First-principles data

PET-OMAD-S (machine-learned potential) gives CdZn2HgSeTe3 (Cm) a unit-cell volume (16 atoms) of 473.1 Å³.
PBE predicts that half-Heusler ZrPtSn has a unit-cell volume of 263.5 Å³ and a number of atoms in the cell of 12.
r²SCAN+rVV10 predicts that Pd$_{4}$PtAg$_{4}$ (I4/mmm, No. 139) has a unit cell volume (18 atoms) of 280.9 Å³.
rev-vdW-DF2 gives InGaPI (P4mm, No. 99) a conventional cell volume (4 atoms) of 108.5 Å³.